DFT results

stishovite (SiO2) (P42/mnm)
functional: revPBE
unit cell volume (Z = 2): 49.02 Å³

In$_{2}$NTi$_{2}$ (P6$_{3}$/mmc)
functional: r²SCAN
unit cell volume (10 atoms): 164.7 Å³

KNa3InBr5 (I4mm)
functional: r²SCAN+rVV10
unit cell volume: 596.2 Å³
number of atoms in the cell: 20

Ag$_{2}$FeSe$_{8}$Sn$_{3}$ (R$\bar{3}$m)
functional: r²SCAN
unit cell volume (hexagonal axes): 1057 Å³
number of atoms in the cell: 42

AlGaN$_{6}$Sr$_{6}$ (P$\bar{6}$)
functional: PW91
unit cell volume: 273.8 Å³
number of formula units Z: 1

Hf$_{3}$NbRh$_{2}$ (P4/mmm)
functional: rev-vdW-DF2
unit cell volume (Z = 1): 107.3 Å³

Bi$_{2}$Sr (Cmcm)
functional: r²SCAN+rVV10
unit cell volume (Z = 4): 399.4 Å³

CuIn4Sb4S (R3m)
functional: AM05
unit cell volume (hexagonal axes): 941.6 Å³
number of atoms in the cell: 30

Au$_{2}$F$_{6}$InSc (Fm$\bar{3}$m)
functional: PBEsol
unit cell volume (Z = 4): 584.8 Å³
volume per atom: 14.62 Å³

Au$_{8}$CdZn$_{2}$ (C2/m)
functional: MACE-MPA-0 (machine-learned potential)
unit cell volume (22 atoms): 390.2 Å³
volume per atom: 17.74 Å³

TlGaCl3F3 (P1)
functional: PBEsol
unit cell volume (Z = 1): 152.2 Å³

GeSc$_{3}$Se$_{2}$ (Immm)
functional: r²SCAN
unit cell volume: 247.9 Å³
number of atoms in the cell: 12
volume per atom: 20.66 Å³

TaMo4 (P-1)
functional: BEEF-vdW
unit cell volume: 81.52 Å³
number of formula units Z: 1

GeSSc$_{2}$ (I4$_{1}$/amd)
functional: r²SCAN
unit cell volume: 310.6 Å³
number of atoms in the cell: 16

Cl$_{17}$Cs$_{3}$Mn$_{4}$Sb$_{2}$ (P$\bar{3}$m1)
functional: r²SCAN+U+rVV10
unit cell volume (Z = 1): 716.8 Å³

HfNb$_{2}$Te$_{6}$ (C2/m)
functional: r²SCAN+rVV10
unit cell volume (Z = 2): 498.3 Å³

tetragonal TmCuAs2 (No. 129)
functional: r²SCAN
unit cell volume (Z = 2): 144.6 Å³

Fe$_{3}$Si$_{2}$Sn (P6/mmm)
functional: r²SCAN
unit cell volume (6 atoms): 87.12 Å³

MoTa$_{9}$ (C2/m)
functional: r²SCAN
unit cell volume: 355.1 Å³
number of formula units Z: 2

Ba2AuO2Br (R-3m)
functional: r²SCAN
unit cell volume (hexagonal axes, 18 atoms): 487.9 Å³
volume per atom: 27.11 Å³

AuCsO (Cmcm)
functional: r²SCAN
unit cell volume (12 atoms): 369.6 Å³

Mg (I4/mmm)
functional: WC
unit cell volume: 44.98 Å³
number of atoms in the cell: 2

CoGa$_{5}$Lu (P4/mmm)
functional: SevenNet-l3i5 (machine-learned potential)
unit cell volume (Z = 1): 119.1 Å³

ordered Zr$_{0.5}$Hf$_{0.5}$O$_{2}$ (I4$_{1}$/a)
functional: PET-MAD-S 1.6+D3(BJ) (machine-learned potential)
unit cell volume: 266.6 Å³
number of atoms in the cell: 24

Na2MnP (Cmcm)
functional: r²SCAN
unit cell volume: 775.4 Å³
number of formula units Z: 8

Ir$_{6}$Nb$_{4}$Ta$_{3}$ (R$\bar{3}$m)
functional: r²SCAN
unit cell volume (hexagonal axes): 642.6 Å³
number of atoms in the cell: 39
volume per atom: 16.48 Å³

AsGa$_{2}$N (R3m)
functional: PET-MAD-S 1.6 (machine-learned potential)
unit cell volume (hexagonal axes): 200.7 Å³
number of formula units Z: 3

Cl$_{2}$HK (I4/mcm)
functional: LDA
unit cell volume: 333.3 Å³
number of atoms in the cell: 16

C$_{3}$Lu$_{2}$N$_{6}$ (C2/m)
functional: PET-MAD-S 1.6 (machine-learned potential)
unit cell volume: 267.1 Å³
number of atoms in the cell: 22

Cu$_{2}$GaHf (Fm$\bar{3}$m)
functional: r²SCAN
unit cell volume: 231.5 Å³
number of formula units Z: 4

AgMgSc (P$\bar{6}$2m)
functional: r²SCAN
unit cell volume: 186.7 Å³
number of formula units Z: 3

Mo$_{2}$N$_{4}$Zr (C2/c)
functional: r²SCAN
unit cell volume (Z = 4): 325.4 Å³